DFT results

## Cu2SSe (P3m1)
SevenNet-l3i5 (machine-learned potential) results
volume of the conventional unit cell: 219.2 Å³
number of formula units Z: 3